{"compound": "cubic magnesium orthogermanate", "space_group": "Fd-3m", "method": "r²SCAN", "α_V/3 at room temperature [ppm/°C]": 6.8, "mean CLTE, 300 K to 1000 K [ppm/°C]": 8.8, "full-QHA average linear expansion coefficient α at room temperature [ppm/°C]": 6.9, "average Gruneisen parameter at room temperature": 1.20, "thermal pressure coefficient at room temperature [MPa/K]": 3.5, "zero-point volume expansion [% of volume]": 0.94}
{"compound": "FeB-type lanthanum monosilicide", "space_group": "Pnma", "method": "r²SCAN", "α_V/3 at room temperature [ppm/°C]": 9.9, "mean CLTE, 300 K to 1000 K [ppm/°C]": 10.5, "full-QHA average linear expansion coefficient α at room temperature [ppm/°C]": 10.3, "electronic part of the thermal expansion [ppm/°C]": 0.1, "average Gruneisen parameter at room temperature": 1.34, "thermal pressure coefficient at room temperature [MPa/K]": 2.0, "lab value": "linear thermal expansion coefficient = 8.3 10⁻⁶/K (293 to 793 K)"}
{"compound": "monoclinic GaAlO3", "space_group": "C2/m", "method": "r²SCAN", "α_V/3 at room temperature [ppm/°C]": 4.6, "mean CLTE, 300 K to 1000 K [ppm/°C]": 6.4, "full-QHA average linear expansion coefficient α at room temperature [ppm/°C]": 4.7, "average Gruneisen parameter at room temperature": 0.91, "thermal pressure coefficient at room temperature [MPa/K]": 2.6, "zero-point volume expansion [% of volume]": 0.80}
{"compound": "hexagonal CuSrAs", "space_group": "P63/mmc", "method": "r²SCAN", "α_V/3 at room temperature [ppm/°C]": 14.6, "mean CLTE, 300 K to 1000 K [ppm/°C]": 15.0, "full-QHA average linear expansion coefficient α at room temperature [ppm/°C]": 15.7, "average Gruneisen parameter at room temperature": 1.50, "thermal pressure coefficient at room temperature [MPa/K]": 2.7, "zero-point volume expansion [% of volume]": 0.45}